r²SCAN gives monoclinic hafnium chromium aluminum carbide Hf$_2$Cr$_4$Al$_3$C$_3$ (C2/c) a heat of formation of -0.44 eV per atom.
r2SCAN+rVV10 predicts that monoclinic sodium lithium protactinium selenide NaLiPaSe$_3$ (P2$_1$/m) has a heat of formation of -1.53 eV per atom.
r²SCAN predicts that tetragonal ordered BaHf$_{0.5}$Ti$_{0.5}$N$_2$ (P4mm) has a heat of formation of -1.54 eV per atom.
r²SCAN gives rhombohedral zirconium indium carbide Zr$_5$In$_2$C$_3$ (R$\bar{3}$m) a heat of formation of -0.88 eV per atom.
r²SCAN predicts that orthorhombic hafnium iron phosphide Hf$_3$Fe$_4$P$_4$ (Immm) has a heat of formation of -0.82 eV per atom.
r2SCAN0 gives K2PdSe10 (Pbam) a heat of formation of -0.50 eV per atom.
GGA-PBEsol gives orthorhombic Be$_2$AsN$_3$ (Cmc2$_1$) (remark: doubtful: two programs disagree under PBEsol) a heat of formation of -0.62 eV per atom.
r²SCAN gives trigonal sodium strontium cadmium fluoride NaSrCdF$_6$ (P312) a heat of formation of -2.81 eV per atom.